First-principles data

| Formula | Space group | Case | Functional | Surface ionization potential [eV] | lab value |
|---|---|---|---|---|---|
| Cd2OSe(110) | No. 122 | terminated by Cd over OSe, from the bulk band edges | r2SCAN | 5.77 | - |
| HgTe | P3221 | (10-12) surface, ending in Te over Hg3Te, from the bulk band edges | HSE06 | 5.18 | HgTe (F-43m): surface ionisation energy = 5.5 eV (photoelectric threshold) |
| Li3BrI2 | Imm2 | (010) surface, 13.1 Å film | optB86b-vdW | 6.79 | - |
| Cu3Sr2O5(001) | No. 71 | terminated by SrO over CuO, from the bulk band edges | HSE06 | 3.89 | - |
| Fe2Cs3F9(0001) | No. 194 | - | r2SCAN+U | 7.28 | - |
| Al3BN4(010) | No. 8 | terminated by Al3BN4 over Al3BN4, from the bulk band edges | r2SCAN | 5.68 | - |
| BaGe4O9(10-11) | No. 150 | terminated by a half-occupied layer of O over Ge, from the bulk band edges | HSE06 | 8.75 | - |
| AgBSe2(01-1) | No. 2 | terminated by Se over Ag, from the bulk band edges | r2SCAN+rVV10 | 5.15 | - |
| SbAs3Se6(001) | No. 11 | terminated by Se over As, from the bulk band edges | HSE06 | 5.31 | - |
| PbCs2Cl2Br2(100) | No. 139 | 11.2 Å slab | r2SCAN | 5.66 | - |
| Sn2CdMgP4(101) | No. 82 | terminated by a half-occupied layer of P over Cd, P and Sn, from the bulk band edges | r2SCAN+rVV10 | 5.11 | - |
| AgCsBr2(001) | No. 63 | terminated by AgCsBr2 over AgCsBr2, from the bulk band edges | HSE06 | 5.91 | - |
| ordered In0.4Al0.6P(11-20) | No. 160 | 8.0 Å slab | revTPSS | 5.54 | - |
| TaAcO4(010) | No. 36 | - | r2SCAN | 6.48 | - |
| BaLi2GeO4(100) | No. 121 | 10.8 Å slab | r2SCAN | 6.05 | - |
| Ti2Mg2BaO7(100) | No. 44 | terminated by Ti2Mg2BaO7 over Ti2Mg2BaO7, from the bulk band edges | HSE06 | 5.74 | - |